DFT results

GGA-PBEsol run on Mo1 P3 Ta1 W1 in #156 finished: density = 10.50 g/cc, avg. NN distance r_NN = 2.456 Å, lattice parameter along the a axis = 3.229 Å, c = 9.693 Å, W-site bond length averaged over the 6 nearest neighbours = 2.451 Å
r2SCAN+rVV10 run on I3 Rb1 Y1 in #182 finished: density = 3.90 g/cc, formation energy with respect to competing phases = 87 meV/atom, cohesive energy = 3.40 eV/atom, Fermi-level density of states = 0.35 per eV per atom
r²SCAN run on Au4 In3 Sn3 in #187 finished: density = 10.47 g/cc, formation energy with respect to competing phases = -4 meV/atom, cohesive energy = 3.28 eV/atom, Fermi-level density of states = 0.30 per eV per atom
r²SCAN run on VAu5Ga2 in Pmc21 finished: density = 14.34 g/cc, cohesive energy = 3.54 eV/atom, Fermi-level density of states = 0.36 per eV per atom
r2SCAN+rVV10 run on Cs3HSe2O8 phase III finished: density = 4.33 g/cc, formation energy with respect to competing phases = -6 meV/atom, cohesive energy = 3.79 eV/atom
r²SCAN run on KH2PO4 in Fdd2 finished: density = 2.33 g/cc, formation energy with respect to competing phases = -23 meV/atom, cohesive energy = 4.50 eV/atom; vs lab value: KH2PO4 (I-42d): density 2.34 g/cm³ (single crystal, 293 K)
r²SCAN run on PbS (lead sulfide) in #63 finished: density = 7.44 g/cc, formation energy with respect to competing phases = 21 meV/atom, cohesive energy = 3.53 eV/atom; vs lab value: PbS (Fm-3m): cohesive energy 574.2 kJ/mol (standard enthalpy of atomisation at 298 K); PbS (phase not stated): density 7500 kg/m³, or 7.5 g/cm³ (cubic)
r2SCAN+rVV10 run on Ba6 O1 Pb2 in #128 finished: density = 5.95 g/cc, cohesive energy = 3.57 eV/atom, Fermi-level density of states = 0.364 per eV per atom
r²SCAN run on Ra2PbWO6 in C2/m finished: density = 9.32 g/cc, formation energy with respect to competing phases = 46 meV/atom, cohesive energy = 5.57 eV/atom
r²SCAN run on CaNi3ZnAl in P2/m finished: density = 5.79 g/cc, cohesive energy = 3.86 eV/atom, Fermi-level density of states = 0.53 per eV per atom
r2SCAN+rVV10 run on As1 Br1 Sn1 in #156 finished: density = 5.32 g/cc, cohesive energy = 2.90 eV/atom
r2SCAN+U run on Ag3CoF6 in C2/m finished: density = 5.43 g/cc, formation energy with respect to competing phases = 87 meV/atom
r²SCAN run on kravtsovite (PdAg2S) finished: density = 8.46 g/cc, formation energy with respect to competing phases = 38 meV/atom, cohesive energy = 3.39 eV/atom, Fermi-level density of states = 0.10 per eV per atom
r²SCAN run on Cr1 Cu2 O5 in #88 finished: density = 4.72 g/cc, cohesive energy = 4.40 eV/atom
r²SCAN run on Na4CuF6 in P-1 finished: density = 3.12 g/cc, formation energy with respect to competing phases = 39 meV/atom, cohesive energy = 3.86 eV/atom
GGA-PBE run on Cu1 Si1 Sr1 in #194 finished: density = 4.33 g/cc, formation energy with respect to competing phases = -15 meV/atom, cohesive energy = 3.58 eV/atom, Fermi-level density of states = 0.72 per eV per atom